## trigonal RbGeSbBr₆ (space group P312, trigonal)
r2SCAN+D3(BJ)-ATM results
mean electron mass: 0.68 m_e

## orthorhombic InNbTeO₅(TeO₃) (space group Pca2₁, orthorhombic)
r2SCAN meta-GGA results
mean electron mass: 1.00 m_e

## Ge2SnF8 (space group C2/m), sheet, 2 layers
HSE06 hybrid DFT results
mean electron mass: 0.95 m_e

## Sn3Se2Te (space group C2/c)
TASK results
remark: doubtful: the gap is so narrow that the bands may be inverted
mean electron mass: 0.11 m_e